According to r²SCAN+rVV10, K2PrErS4 (space group P2/m) has a m_e* (DOS) of 1.0 m_e, an effective density of states in the conduction band at 300 K of 2.6e+19 cm^-3, an E_CB2 − E_CB1 of 0.05 eV, a m_h* of 0.89 m_e, a valence band DOS mass of 1.6 m_e and an effective density of states at the valence band edge at 300 K of 4.9e+19 cm^-3.
According to r2SCAN, monoclinic Au2 Cu2 Ni1 (space group C2/m) has a resistivity–mean free path product along the worst axis of 9.19 ×10⁻¹⁶ Ω m².
At the r2SCAN level, triclinic bismuth magnesium titanate (space group P1) shows a constant-volume specific heat (Cv, 298 K) of 0.335 kJ/(kg K).
According to r²SCAN + spin-orbit coupling, trigonal Cd1 S1 Se1 Zn1 (space group P3m1) (remark: The undoped crystal's own electrons and holes change the coefficient by 10 μV/K or more up to 10¹⁸ per cm³ at 900 K, and the second set's often at heavier doping and lower temperature too. Those values hang on the gap, and on giving electrons and holes the same relaxation time. r2SCAN usually makes a gap too narrow. HSE06 gives these bands a gap of 1.53 eV) has a S_undoped(600 K) with DOS scattering of -873 μV K⁻¹ and a S_undoped(900 K) with DOS scattering of -588 μV K⁻¹.
At the r²SCAN with HSE06 band edges level, an aluminum-on-calcium antisite in α-calcium pentafluoroaluminate (in the growth that favours it most) (remark: further charges may be stable) shows a formation energy (E_F = E_g/2) of -0.22 eV.
At the r2SCAN level, tetragonal Ru1 Ti5 (space group P4/mmm) shows an a-axis length of 3.047 Å, a unit-cell edge length c of 10.57 Å, a mass density of 5.759 g/cm^3, a mean nearest-neighbour (NN) spacing of 2.746 Å and a minimum atomic pair distance r_min of 2.640 Å.
At the r²SCAN+rVV10 level, rhombohedral Pd1 Pt3 Se8 (space group R-3m) shows a number of 4d electrons per palladium atom in filled states of 8.7, a mean energy of the filled palladium 4d states measured from the Fermi level of -4.09 eV, a number of 5d electrons per platinum atom in filled states of 8.4, a mean energy of the filled platinum 5d states measured from the Fermi level of -4.20 eV, a number of 4p electrons per selenium atom in filled states of 4.3 and a mean energy of the filled selenium 4p states measured from the Fermi level of -3.44 eV.
According to r2SCAN, hexagonal Hf6 Se2 Zn1 (space group P-62m) has a zinc electric field gradient (V_zz) of -6.73 ×10²¹ V/m², an asymmetry parameter of the electric field gradient at Zn of 0.00, an absolute value of eQV_zz/h at the zinc nucleus of 19.9 MHz, a highest Zn NQR frequency of 5.96 MHz, a selenium electric field gradient (V_zz) of -0.20 ×10²¹ V/m² and an asymmetry parameter of the electric field gradient at Se of 0.00.
At the HSE06 + spin-orbit coupling level, free carriers (electrons) in monoclinic N10 Si7 Sr1 (space group Pc) shows a Seebeck coefficient at 300 K and a carrier concentration of 1e+18 cm⁻³ of -397 μV K⁻¹, a Seebeck coefficient at 300 K and a carrier concentration of 1e+19 cm⁻³ of -207 μV K⁻¹, a Seebeck coefficient at 300 K and a carrier concentration of 1e+20 cm⁻³ of -65 μV K⁻¹ and a Seebeck coefficient at 300 K and a carrier concentration of 1e+21 cm⁻³ of -28 μV K⁻¹.
According to r2SCAN, orthorhombic Ga1 N1 Si1 Y4 (space group Cmcm) has a number of 4d electrons per yttrium atom in filled states of 1.8, a mean energy of the filled yttrium 4d states measured from the Fermi level of -2.47 eV, a number of 4s electrons per gallium atom in filled states of 1.2, a mean energy of the filled gallium 4s states measured from the Fermi level of -6.21 eV, a number of 4p electrons per gallium atom in filled states of 2.7 and a mean energy of the filled gallium 4p states measured from the Fermi level of -1.42 eV.
According to r2SCAN, V2Mo3 (space group R-3m) has an absorption cross section per particle volume (C_abs/V) for a small sphere immersed in water, 400 to 700 nm of 10 μm²/μm³ and an absorption cross section per particle volume (C_abs/V) for a small sphere immersed in water, 700 to 1350 nm of 3.6 μm²/μm³.
According to r2SCAN, LaBi2O4Br (space group P4/mmm) has a static dielectric constant κ of 32.6.
At the SevenNet-0 (machine-learned potential) level, the neutral aluminum vacancy (site 1 of 2) in orthorhombic Al3 N5 Sc2 (space group Imm2) (50-atom cell, from the pure elements) shows a formation enthalpy of 8.49 eV.
According to r2SCAN, half-Heusler TiNiSi has a mass density of 5.26 g/cm^3, a formation energy with respect to competing phases of 47 meV/atom and a cohesive energy of 5.49 eV per atom.
According to r²SCAN + spin-orbit coupling, cubic Bi2 Pd3 S2 (space group I213) (remark: The undoped crystal's own electrons and holes change the coefficient by 10 μV/K or more up to 10²¹ per cm³ at 300 K, up to 10²¹ at 600 K and up to 10²¹ at 900 K, and the second set's often at heavier doping and lower temperature too. Those values, of which some even have their sign reversed, hang on the overlap, and on giving electrons and holes the same relaxation time. r2SCAN can close a real gap) has an intrinsic Seebeck coefficient at 300 K of -2 μV K⁻¹, an intrinsic Seebeck coefficient at 600 K of -4 μV K⁻¹ and an intrinsic Seebeck coefficient at 900 K of -5 μV K⁻¹.
According to r2SCAN, monoclinic Ba3 Pd3 Zn1 (space group C2/m) has a resistivity–mean free path product along the worst axis of 59.1 ×10⁻¹⁶ Ω m².
At the r2SCAN level, monoclinic As1 Sb1 Sc4 Se2 (space group P2/m) shows an average atomic basin volume of scandium from Bader analysis of 11.6 Å3, an average atomic basin volume of antimony from Bader analysis of 35.4 Å3, an average atomic basin volume of arsenic from Bader analysis of 30.9 Å3 and an average atomic basin volume of selenium from Bader analysis of 30.5 Å3.
At the r²SCAN+rVV10 shifted to the HSE06 gap level, monoclinic C10H10Cl4MnN2 (space group C2/c) shows a refractive index (589 nm, 8° from c) of 1.78, a refractive index along the b axis at 589 nm of 1.92 and a n(589 nm) nearly ⊥ bc of 2.16.
At the r2SCAN level, α-RbN3 (space group I4/mcm) shows a net spin moment of 0.00 μ_B/atom.
At the r2SCAN level, Y3Pd3Al (space group Cmcm) (remark: metallic, and in good metals electrons carry most of the heat) shows a Pugh's ratio B/G of 3.62, a longitudinal speed of sound of 4.34 km s⁻¹, a shear sound velocity of 1.95 km s⁻¹, a Debye sound velocity v_D of 2.20 km s⁻¹, a θ_D of 235 K and a minimum lattice thermal conductivity of 0.59 W m⁻¹ K⁻¹.
According to r²SCAN+rVV10, a platinum(100) [Fm-3m]/indium oxide (100) [Ia-3] stack has a minimum interfacial distance of 1.97 Å.
At the r2SCAN level, tetragonal Mg1 Rh4 (space group I4/m) shows an interband ε_2 at 0.5 eV of 143, an interband ε_2 at 0.75 eV of 100, an interband ε_2 at 1 eV of 84, an interband ε_2 at 1.25 eV of 73, an interband ε_2 at 1.5 eV of 63 and an interband ε_2 at 2 eV of 35.
According to r²SCAN+U, triclinic iron(II) diphosphate (space group P-1) has a max. atomic-sphere spin moment m_s of 3.43 μB.
At the r2SCAN level, orthorhombic Hf1 La2 O5 (space group Pnma) shows an elastic stiffness constant C44 of 78.6 GPa, an elastic stiffness constant C55 of 62.0 GPa and an elastic stiffness constant C66 of 59.6 GPa.